{"formula": "Nb2PdGa3", "sg": "P63/mmc", "xc": "r²SCAN", "field gradient Vzz (Nb) [×10²¹ V/m²]": -3.34, "field gradient's asymmetry (Nb)": 0.00, "quadrupole coupling size (Nb) [MHz]": 25.9, "highest NQR line (Nb) [MHz]": 4.31, "field gradient Vzz (Pd) [×10²¹ V/m²]": 4.52, "field gradient's asymmetry (Pd)": 0.00}
{"formula": "Mg2CuGaSe4", "sg": "Aem2", "xc": "HSE06", "density [g/cm³]": 4.236, "mean distance to the nearest neighbour [Å]": 2.449, "lattice constant a [Å]": 8.201, "lattice constant b [Å]": 8.129, "lattice constant c [Å]": 11.71}